As$_{2}$Be$_{2}$Mg (#164) | HSE06 | unit cell volume: 78.83 Å³ | number of formula units Z: 1 | volume per atom: 15.77 Å³